First-principles data

monoclinic LuGaO3 in No. 12
functional: DFT (PBEsol)
unit cell volume: 257.5 Å³
number of formula units Z: 4

rhombohedral GeSb2Se2Te2 in No. 166
functional: SevenNet-l3i5 (machine-learned potential)
unit cell volume (hexagonal axes): 590.0 Å³
number of atoms in the cell: 21

rhombohedral Cd2STe in No. 166
functional: DFT (PBEsol)
unit cell volume (hexagonal axes): 280.2 Å³
number of formula units Z: 3
volume per atom: 23.35 Å³

orthorhombic Mg3MnTe4 in No. 31
functional: r2SCAN+rVV10
cell volume V (Z = 2): 526.4 Å³
volume per atom: 32.90 Å³

VO2(M1) in P21/c
functional: r2SCAN+U+rVV10
volume of the conventional unit cell (Z = 4): 117.7 Å³

cubic antiperovskite Sr3PbO
functional: DFT (PBE)
unit cell volume: 141.3 Å³
number of formula units Z: 1

cubic Sc4Ni3Ir in No. 229
functional: r2SCAN meta-GGA
unit-cell volume: 254.4 Å³
number of atoms in the cell: 16

orthorhombic TiNi3Al6 in No. 38
functional: MEAM (force field)
cell volume (20 atoms): 279.9 Å³

orthorhombic ZnBe3Te4 in No. 31
functional: r2SCAN+rVV10
cell volume V: 379.5 Å³
number of formula units Z: 2

orthorhombic InAuO in No. 67
functional: r2SCAN meta-GGA
volume of the unit cell (12 atoms): 244.6 Å³

tetragonal Rb4OI2 in No. 139
functional: r2SCAN meta-GGA
cell volume: 564.1 Å³
number of formula units Z: 2
volume per atom: 40.29 Å³

KI in Fm-3m
functional: MACE-MPA-0 (machine-learned potential)
volume of the conventional unit cell: 368.4 Å³
number of formula units Z: 4

orthorhombic Zn2Pd2W3MoS16 in No. 35
functional: r2SCAN+rVV10
volume of the conventional unit cell: 1233 Å³
number of formula units Z: 2
volume per atom: 25.68 Å³

tetragonal YZrSn in No. 139
functional: r2SCAN meta-GGA
unit-cell volume (12 atoms): 316.4 Å³

SnSSe in P1
functional: PET-OMat-S (machine-learned potential)
unit cell volume (Z = 4): 393.2 Å³

hexagonal SiSn in No. 186
functional: MACE-MPA-0 (machine-learned potential)
volume of the conventional unit cell (4 atoms): 109.5 Å³